First-principles data

r2SCAN run on sodium lithium technetium oxide (NaLiTcO4) (Cmcm) finished: energy separation to the next valence band of the same spin = 2.81 eV
r2SCAN+U run on indium uranium iodide (InUI6) (R-3) finished: energy separation to the next valence band of the same spin = 0.00 eV
r2SCAN run on Cu3F2O2 (P21/c) finished: energy separation to the next valence band of the same spin = 0.00 eV
r2SCAN+U run on calcium lutetium tungsten oxide (Ca2LuWO6) (C2/m) finished: energy separation to the next valence band of the same spin = 2.07 eV
r2SCAN+rVV10 run on sodium lithium protactinium bromide (NaLiPaBr6) (P-31c) finished: energy separation to the next valence band of the same spin = 0.00 eV, depth of the opposite-spin valence-band top below the VBM = 2.30 eV
r2SCAN+U run on thallium nickel vanadium fluoride (Tl2NiVF6) (Fm-3m) finished: energy separation to the next valence band of the same spin = 0.00 eV, depth of the opposite-spin valence-band top below the VBM = 2.59 eV
r2SCAN+rVV10 run on lithium uranium bromide (LiUBr4) (C2/m) finished: energy separation to the next valence band of the same spin = 0.03 eV
r2SCAN run on O9P3Sn (P-6c2) finished: energy separation to the next valence band of the same spin = 0.00 eV
r2SCAN+U run on VSF3 (P21/c) finished: energy separation to the next valence band of the same spin = 0.00 eV
r2SCAN run on dysprosium cobalt gallium selenide (Dy3CoGaSe7) (P63) finished: energy separation to the next valence band of the same spin = 0.00 eV
r2SCAN+U+rVV10 run on thallium vanadium chloride (Tl4VCl7) (C2/m) finished: energy separation to the next valence band of the same spin = 0.14 eV
r2SCAN run on Tl2ZnPu3O12 (C2/m) finished: energy separation to the next valence band of the same spin = 0.39 eV
r2SCAN+rVV10 run on C14H18Fe (P-1) finished: energy separation to the next valence band of the same spin = 0.24 eV, depth of the opposite-spin valence-band top below the VBM = 0.08 eV
r2SCAN+U run on lithium lanthanum iron oxide (LiLa2FeO6) (R-3) finished: energy separation to the next valence band of the same spin = 0.05 eV
r2SCAN+rVV10 run on cesium nickel arsenide (Cs4NiAs2) (R-3m) finished: energy separation to the next valence band of the same spin = 0.03 eV
r2SCAN+U run on cobalt aluminum fluoride (CoAl2F9) (C2/m) finished: energy separation to the next valence band of the same spin = 0.28 eV
r2SCAN run on CeCu2LaO2Se2 (P4mm) finished: energy separation to the next valence band of the same spin = 0.00 eV, depth of the opposite-spin valence-band top below the VBM = 0.96 eV
r2SCAN run on manganese scandium sulfide (MnSc2S4) (C2/m) finished: energy separation to the next valence band of the same spin = 0.00 eV
r2SCAN+U+rVV10 run on cesium chromium iodide (CsCrI3) (Pbcn) finished: energy separation to the next valence band of the same spin = 0.00 eV
r2SCAN run on calcium copper magnesium oxide (CaCuMg30O32) (P4/mmm) finished: energy separation to the next valence band of the same spin = 0.52 eV
r2SCAN run on cesium rubidium iridium fluoride (CsRbIrF6) (P312) finished: energy separation to the next valence band of the same spin = 0.00 eV, depth of the opposite-spin valence-band top below the VBM = 0.29 eV
r2SCAN+rVV10 run on KCa2PuBr8 (P2/m) finished: energy separation to the next valence band of the same spin = 0.04 eV, depth of the opposite-spin valence-band top below the VBM = 1.18 eV
r2SCAN run on wurtz-stannite Cu2MnSe4Si finished: energy separation to the next valence band of the same spin = 0.05 eV
r2SCAN run on manganese molybdenum nitride (MnMoN2) (P63/mmc) finished: energy separation to the next valence band of the same spin = 0.33 eV
r2SCAN+U run on potassium lead manganese fluoride (K3PbMn2F9) (P-3m1) finished: energy separation to the next valence band of the same spin = 0.11 eV
r2SCAN+rVV10 run on francium uranium sulfide (Fr2U3S8) (C2/m) finished: energy separation to the next valence band of the same spin = 0.39 eV
r2SCAN+rVV10 run on C4H8CuN4O8 (C2/c) finished: energy separation to the next valence band of the same spin = 0.25 eV
r2SCAN run on BaRh(BO3)2 (R-3) finished: energy separation to the next valence band of the same spin = 0.01 eV
r2SCAN+U run on calcium bismuth manganese oxide (Ca2BiMnO6) (C2/m) finished: energy separation to the next valence band of the same spin = 0.81 eV
r2SCAN+U run on C2O6V (I-42d) finished: energy separation to the next valence band of the same spin = 0.00 eV
r2SCAN+U run on NbV3O8 (Cm) finished: energy separation to the next valence band of the same spin = 0.09 eV
r2SCAN+U run on UCmO4 (R-3m) finished: energy separation to the next valence band of the same spin = 0.56 eV